Crystal  Symmetry  Method  Result
Th$_{3}$Si$_{2}$  P4/mbm, No. 127  PET-MAD (a learned potential that was trained on r2SCAN), at its own relaxed structure and not DFT's  volume of the conventional unit cell 250.6 Å³; number of atoms in the cell 10
Pt$_{6}$B$_{2}$Bi  R$\bar{3}$m, No. 166  r2SCAN  volume of the conventional unit cell (hexagonal axes, 27 atoms) 420.7 Å³; volume per atom 15.58 Å³
LiCeS2  R-3m  HSE06  volume of the conventional unit cell (hexagonal axes, Z = 3) 269.8 Å³
BaCa2Zn3O3S3  R3  MACE-MPA-0 (machine-learned potential)  volume of the conventional unit cell (hexagonal axes, Z = 3) 684.2 Å³
Zr$_{5}$Ru$_{4}$Cu  P4/mmm, No. 123  MACE-MPA-0 (machine-learned potential)  volume of the conventional unit cell (Z = 1) 176.4 Å³
PtPdSe$_{4}$  P$\bar{1}$, No. 2  rev-vdW-DF2  volume of the conventional unit cell 124.0 Å³; number of formula units Z 1; volume per atom 20.66 Å³
3R-tungsten(IV) sulfide  -  PET-OMAD-S+D3(BJ) (machine-learned potential)  volume of the conventional unit cell (hexagonal axes) 148.1 Å³; number of atoms in the cell 9; volume per atom 16.45 Å³
Janus PtSSe  P3m1, No. 156  rev-vdW-DF2  volume of the conventional unit cell (Z = 1) 59.66 Å³; volume per atom 19.89 Å³
RbTbSeS  R3m  r2SCAN+rVV10  volume of the conventional unit cell (hexagonal axes, 12 atoms) 343.8 Å³
Hg8S6TeSe  Pm  MACE-MPA-0 (machine-learned potential)  volume of the conventional unit cell 460.5 Å³; number of formula units Z 1
LaYNiCu  Amm2, No. 38  PBEsol  volume of the conventional unit cell (Z = 2) 171.3 Å³
MgNbRh$_{2}$  I4/mmm, No. 139  r2SCAN  volume of the conventional unit cell 122.3 Å³; number of formula units Z 2
Lu$_{2}$HfN$_{3}$  P$\bar{3}$m1, No. 164  HSE06  volume of the conventional unit cell 75.93 Å³; number of atoms in the cell 6
TaCoIrAl$_{5}$  P1, No. 1  r2SCAN  volume of the conventional unit cell 345.5 Å³; number of formula units Z 3; volume per atom 14.40 Å³
NbZrMo$_{4}$  F$\bar{4}$3m, No. 216  MS2  volume of the conventional unit cell 421.1 Å³; number of formula units Z 4
Sc$_{3}$Hf$_{3}$Pd$_{2}$Al$_{4}$  F$\bar{4}$3m, No. 216  r2SCAN  volume of the conventional unit cell 1801 Å³; number of atoms in the cell 96; volume per atom 18.76 Å³